Compound & Space group & Functional & Result \\
\hline
K2Ni2PuS4 & No. 12 & r2SCAN & energy above hull 33 meV/atom; cohesive energy 4.18 eV/atom; states at Fermi level 0.45 per eV per atom; unenhanced Sommerfeld coefficient 9.54 mJ/(mol K²); density 4.74 g/cm³; formation energy with spin-orbit coupling -1.286 eV/atom \\
Ba2AgGa & P4/mmm & r2SCAN & energy above hull 77 meV/atom; cohesive energy 2.75 eV/atom; states at Fermi level 0.53 per eV per atom; unenhanced Sommerfeld coefficient 5.04 mJ/(mol K²); density 5.53 g/cm³ \\
Mg5Zn3 & No. 140 & r2SCAN & energy above hull 45 meV/atom; cohesive energy 1.67 eV/atom; states at Fermi level 0.38 per eV per atom; unenhanced Sommerfeld coefficient 7.12 mJ/(mol K²); density 3.42 g/cm³ \\
AgAuIn & P4/nmm & r2SCAN & energy above hull 86 meV/atom; cohesive energy 3.00 eV/atom; states at Fermi level 0.34 per eV per atom; unenhanced Sommerfeld coefficient 2.43 mJ/(mol K²); density 11.96 g/cm³; formation energy with spin-orbit coupling -0.104 eV/atom \\
Ti2Co2Ir2ZnGa & P-4m2 & r2SCAN & energy above hull 10 meV/atom; cohesive energy 5.32 eV/atom; states at Fermi level 0.29 per eV per atom; unenhanced Sommerfeld coefficient 5.52 mJ/(mol K²); density 11.35 g/cm³; formation energy with spin-orbit coupling -0.637 eV/atom \\
Ca5YbO6 & No. 12 & r2SCAN & energy above hull 6 meV/atom; cohesive energy 5.66 eV/atom; states at Fermi level 0.23 per eV per atom; unenhanced Sommerfeld coefficient 6.5 mJ/(mol K²); density 4.72 g/cm³; formation energy with spin-orbit coupling -3.204 eV/atom \\
Sr5Rh3 & No. 193 & r2SCAN & energy above hull 82 meV/atom; cohesive energy 3.29 eV/atom; states at Fermi level 0.50 per eV per atom; unenhanced Sommerfeld coefficient 9.52 mJ/(mol K²); density 5.41 g/cm³ \\
La3CuGa & No. 11 & r2SCAN & energy above hull 71 meV/atom; cohesive energy 4.00 eV/atom; states at Fermi level 0.80 per eV per atom; unenhanced Sommerfeld coefficient 9.45 mJ/(mol K²); density 6.48 g/cm³ \\
Sc5CoIn4 & P4/mmm & r2SCAN & energy above hull 3 meV/atom; cohesive energy 3.97 eV/atom; states at Fermi level 0.43 per eV per atom; unenhanced Sommerfeld coefficient 10.2 mJ/(mol K²); density 5.86 g/cm³ \\
Nb3C2As & No. 194 & r2SCAN & energy above hull 62 meV/atom; cohesive energy 6.89 eV/atom; states at Fermi level 0.63 per eV per atom; unenhanced Sommerfeld coefficient 8.88 mJ/(mol K²); density 7.86 g/cm³ \\
Ce6PuCoSn2 & Fm-3m & r2SCAN & energy above hull 5 meV/atom; cohesive energy 4.34 eV/atom; states at Fermi level 0.57 per eV per atom; unenhanced Sommerfeld coefficient 13.5 mJ/(mol K²); density 8.74 g/cm³; formation energy with spin-orbit coupling -0.503 eV/atom \\
Ba3Au8Ga3 & No. 12 & r2SCAN & energy above hull 62 meV/atom; cohesive energy 3.59 eV/atom; states at Fermi level 0.49 per eV per atom; unenhanced Sommerfeld coefficient 16.2 mJ/(mol K²); density 11.04 g/cm³; formation energy with spin-orbit coupling -0.593 eV/atom \\
Mn3Pt & P-4m2 & r2SCAN & energy above hull 12 meV/atom; cohesive energy 4.31 eV/atom; states at Fermi level 0.59 per eV per atom; unenhanced Sommerfeld coefficient 5.52 mJ/(mol K²); density 10.25 g/cm³; formation energy with spin-orbit coupling -0.460 eV/atom \\
LaGa3Al & No. 107 & r2SCAN & energy above hull 31 meV/atom; cohesive energy 3.73 eV/atom; states at Fermi level 0.33 per eV per atom; unenhanced Sommerfeld coefficient 3.90 mJ/(mol K²); density 6.01 g/cm³ \\
Ta6W5Rh & No. 71 & r2SCAN & energy above hull 6 meV/atom; cohesive energy 7.95 eV/atom; states at Fermi level 0.45 per eV per atom; unenhanced Sommerfeld coefficient 12.7 mJ/(mol K²); density 17.52 g/cm³; formation energy with spin-orbit coupling -0.192 eV/atom \\
SrMgRu2Ge2 & P4mm & r2SCAN & energy above hull 53 meV/atom; cohesive energy 4.41 eV/atom; states at Fermi level 0.36 per eV per atom; unenhanced Sommerfeld coefficient 5.16 mJ/(mol K²); density 6.24 g/cm³ \\